Simulation summary

At the DFT (r2SCAN) level, BiPbTe₂ [R-3m] shows a cell volume V (hexagonal axes, Z = 3) of 406.2 Å³ and a volume per atom of 33.85 Å³. At the B1WC level, AuBa₂N [R3m] shows a volume of the unit cell (hexagonal axes, 12 atoms) of 322.3 Å³. According to BEEF-vdW, Na5PO4Te [P4/nmm] has a unit cell volume of 429.8 Å³ and a number of formula units Z of 2. At the DFT (r2SCAN) level, MnN [P4/mmm] shows a cell volume V of 582.8 Å³ and a number of atoms in the cell of 62.